A (2 1 1) slab of Sr2FeTiO6 (strontium iron titanium oxide) in I4/m was studied in r²SCAN, where its surface ionization energy equals 5.39 eV.

Within HSE, a (1 0 1) slab of cupric oxide in P4_2/mmc (O-terminated, with 2 Cu beneath, from the bulk band edges) is found to have a surface ionization energy of 6.39 eV. Experimentally, CuO (C2/c) has a surface ionisation energy of 5.34 eV (photoemission threshold).

Within r2SCAN+rVV10, a (0 0 1) slab of C5H5CoN5O3 in P-1 (H-terminated, with HO beneath, from the bulk band edges) is found to have a surface ionization energy of 4.90 eV.

A (0 0 1) slab of tetragonal tungsten(VI) oxide in P4/ncc (terminated by half a layer of O, with W, 4 O, W and 2 O beneath, from the bulk band edges) was studied in HSE, where its surface ionization energy equals 9.05 eV.